DFT results

In2MgTe4 (space group I-42m)
functional: r2SCAN+rVV10
average volume per atom: 35.1 A^3/atom

KNiO2 (space group C2/m)
functional: r2SCAN+U
density: 4.57 g/cm^3

Cu2AgSn (space group P-6m2)
functional: GGA-PBEsol
remark: without LO-TO splitting
ω_max(Γ): 266 cm^-1

Ni2ZrSi (space group Fm-3m)
functional: GGA-PBE
calculated band gap E_g: 0.00 eV

Ga4InAlP4As2 (0 1 0) (space group Cm), t_film = 11.9 Å
functional: r²SCAN
surface ionization energy: 5.44 eV

AlGa2Li (space group P4/mmm)
functional: r²SCAN
density: 4.58 g/cm^3
decomposition energy (negative if stable): 65 meV per atom
cohesive energy E_c: 2.86 eV per atom
Fermi-level density of states: 0.28 per eV per atom

NaSbO2 (space group I-4)
functional: GGA-PBE
enthalpy of formation: -1.39 eV per atom

BaCaTi2O6 (space group I-42m), +3.6% biaxial strain in the (100) plane, other dimensions held
functional: HSE03
calculated band gap E_g: 3.07 eV

B1 SrS, -1% uniaxial strain parallel to [001]
functional: optB86b-vdW
remark: doubtful
effective mass of electrons: 0.41 m_e

Pt2RbB2 (space group I4/mmm)
functional: r²SCAN
average volume per atom: 19.8 A^3/atom

AuLiF4 (space group I4/mcm)
functional: HSE
calculated band gap E_g: 3.90 eV

RbCs3S (space group Pm-3m)
functional: r2SCAN+rVV10
enthalpy of formation: -0.63 eV per atom